When Tl2NbI4Br2 (C2/m) is calculated with r2SCAN+rVV10 shifted to the HSE06 gap, the refractive index at 589 nm for light polarized at 9° to b is 2.65, the index of refraction at 589 nm for light polarized 13° from the c-axis is 2.66 and the n(589 nm) nearly ⊥ bc is 2.81.
When Ca7Zn16GeSb16(110) (C2/m) is calculated with r²SCAN, the surface energy γ is 0.45 J/m^2.
When Pd2Au3In2 (C2/m) is calculated with r²SCAN, the total DOS at the Fermi energy calculated with SOC is 0.28 per eV per atom.
We ran r2SCAN+DMFT at 600 K with a fixed double counting, paramagnetic on RhIn3 (P42/mnm) and found that its DMFT bandgap Eg in the PM phase is 0.0 eV, its m*/m_band (DMFT) is 1.05, its DMFT electronic specific heat coefficient per formula unit is 2.0 mJ/(mol K²), its largest equal-time local moment ⟨m_z²⟩^(1/2) from dynamical mean-field theory (DMFT) is 1.15 μB and its largest persistent on-site moment along one axis in the paramagnetic DMFT solution is 0.00 μB.
When GaAl3P2Sb2 (Cm) is calculated with HSEsol+SOC, the CBM effective mass is 0.25 m0.
When LiAgSe (P63/mmc) is calculated with r²SCAN, the CBM effective mass is 0.06 m0.
We ran r²SCAN on NpAm4O10 (I4/mmm) and found that its Am 5f orbital occupancy per atom is 6.0, its Am 5f-band center vs. EF (occupied states) is -1.35 eV, its O 2p orbital occupancy per atom is 4.6 and its O 2p-band center vs. EF (occupied states) is -3.54 eV.
When La2Pd4InGe3 (P-4m2) is calculated with r²SCAN, the average volume of lanthanum atoms by Bader partitioning is 22.0 Å^3, the average volume of palladium atoms by Bader partitioning is 20.8 Å^3, the average volume of indium atoms by Bader partitioning is 19.3 Å^3 and the average volume of germanium atoms by Bader partitioning is 18.5 Å^3.
When ScRhCu2 (P4/mmm) is calculated with r²SCAN, the calculated VBM–CBM gap is 0.00 eV.
We ran r²SCAN on Ca2Ni6SiP (R-3m) and found that its plasma frequency ωp is 3.17 eV, its r.m.s. Fermi speed is 3.59 ×10⁵ m/s, its product of electrical resistivity ρ and carrier mean free path λ is 18.7 ×10⁻¹⁶ Ω m², its plasma frequency along the direction where it is lowest is 2.12 eV, its largest principal value of ωp is 3.58 eV and its ρλ product along the best axis is 14.8 ×10⁻¹⁶ Ω m².
We ran r²SCAN on Ta3Ni2Pt3 (Immm) and found that its average interband ε₂ between 800 and 2500 nm is 42.
When ZrTaSn (P4/nmm) is calculated with r²SCAN, the real relative permittivity (n² − k²) at 633 nm is 4.5 and the imaginary part of the dielectric function at 633 nm is 18.